First-principles data

| Compound | Space group | Theory | Calculated bandgap [eV] |
|---|---|---|---|
| AuCsF$_2$ | I4/mcm | hybrid DFT (HSE06) | 3.8 |
| PtMo$_2$W | P4/mmm | PW91 | 0.0 |
| rock-salt MgS | Fm-3m | LAK | 3.7 |
| Zn4Te3Se | P-43m | PBE0@PBE | 2.7 |